Calculated properties

Compound; Space group; Theory; Magnitude of the Al quadrupole coupling constant [MHz]; Position of the highest-frequency peak in the aluminum NQR spectrum [MHz]
monoclinic YAgAl; C2/m; r2SCAN; 6.61; 1.98